Simulation summary

r2SCAN with HSE06 band edges gives a N vacancy in yttrium tungsten nitride (YWN3) [C2/c, No. 15] (site 8f at 0.13 0.24 0.15) (remark: further charges may be stable) a PL FWHM (300 K, electron capture, initial charge +2) of 0.41 eV.
r2SCAN with HSE06 band edges gives Ge vacancy in SrGa2Ge2O8 [P21/c] (site 4e at 0.44 0.7 0.06) (remark: further charges may be stable) a PL FWHM (300 K, hole capture, initial charge -2) of 0.61 eV.
r2SCAN+rVV10 with HSE06 band edges predicts that Se vacancy in Mg2CdZnSe4 [I-42m] has a PL FWHM (300 K, electron capture, initial charge +1) of 0.54 eV.
r2SCAN with HSE06 band edges gives F on O's site in ceria (CeO2) [Fm-3m] (remark: further charges may be stable) a PL FWHM (300 K, hole capture, initial charge 0) of 0.45 eV.